FeSbS (P21/c, monoclinic) | PBE | calculated energy gap 0.61 eV